DFT results

HSE gives Mo2Na2O7 [#64] a calculated direct band gap of 4.58 eV and a calculated band gap including spin-orbit coupling of 4.54 eV.

r2SCAN shifted to the HSE06 gap+SOC gives FrAlPo2 [C2/c] a calculated energy difference ΔE (absorption onset minus band gap) of 0.20 eV, a direct absorption edge (α = 10 μm⁻¹) of 2.38 eV, an α at 589 nm (direct transitions only) of 3.7 per μm and an ideal solar cell efficiency η (thickness L = 0.5 μm, direct absorption) of 22.8 %.

the study of doping limits (r2SCAN+rVV10, against HSE06's band edges) predicts that InS4Sb [#10] has an E_CBM − E_pin for n-type doping of -0.30 eV and an EF − EV at the p-type doping limit of 0.65 eV.

r2SCAN+D3(BJ)-ATM+SOC gives a 2D form of Ag2Cl6Rh [#148] (1 layer) a cleavage energy of 0.20 J/m2.